r2SCAN gives Ba2Mg6ZnAl (R-3m) an interband contribution to ε2 at 0.5 eV of 34, an interband contribution to ε2 at 0.75 eV of 50, an interband contribution to ε2 at 1 eV of 48, an interband contribution to ε2 at 1.25 eV of 41, an interband contribution to ε2 at 1.5 eV of 31 and an interband contribution to ε2 at 2 eV of 23.
r2SCAN predicts that InRh₈Ca₃ (R3m, #160) has an interband contribution to ε2 at 3 eV of 10 and an interband contribution to ε2 at 5 eV of 6.1.
r2SCAN gives In₉Pd₂Ba₃ (Immm, #71) an interband contribution to ε2 at 3 eV of 13 and an interband contribution to ε2 at 5 eV of 5.1.
r2SCAN gives RuVNb₃ (C2/m, #12) an interband contribution to ε2 at 0.5 eV of 120, an interband contribution to ε2 at 0.75 eV of 66, an interband contribution to ε2 at 1 eV of 53, an interband contribution to ε2 at 1.25 eV of 45, an interband contribution to ε2 at 1.5 eV of 40 and an interband contribution to ε2 at 2 eV of 32.